Simulation summary

| Crystal | Functional | Remark | κ at 300 K in the Allen-Feldman model [W/m·K] | 300 K thermal diffusivity [mm²/s] |
|---|---|---|---|---|
| amorphous gallium-germanium-antimony-tellurium (17 at.% Ga, 6 at.% Ge, 27 at.% Sb and 50 at.% Te) | r2SCAN+rVV10 | a learned potential made the glass; this method failed its lab check; its conductivities tend to be low | 0.148 | 0.122 |